DFT results

Within HSE06, interstitial K in K4BeP2 (R-3m) is found to have a charge-state transition level (+/0) referenced to the VBM of 1.81 eV and a charge-state transition level (+/0) under the CBM of 0.08 eV.
F on O's site in Bi2Si3O9 (P63/m) (site 12i at 0.08 0.66 0.61) was studied in HSE06, where its charge-state transition level (+/−) referenced to the VBM equals 4.10 eV and its charge-state transition level (+/−) under the CBM equals 0.99 eV.
The complex formed by a substitutional Sc impurity at the Hf site and a substitutional Si impurity at the Hf site (Sc_Hf–Si_Hf) in hafnium zirconate (HfZrO4) (Pc) (long-range-ordered alloy) was studied in r2SCAN (remark: some electrons of Sc_Hf–Si_Hf(-2) may be the host's own; some electrons of Sc_Hf–Si_Hf(-3) may be the host's own), where its charge-state transition level (2−/3−) referenced to the VBM equals 4.47 eV.
Within HSE06, a substitutional Co impurity at the Sc site (Co_Sc) in monoclinic scandium sesquiselenide (Sc2Se3) (C2/m) (Wyckoff position 4g (0, 0.33, 0)) is found to have a charge-state transition level (0/−) referenced to the VBM of 0.05 eV and a charge-state transition level (0/−) under the CBM of 1.35 eV.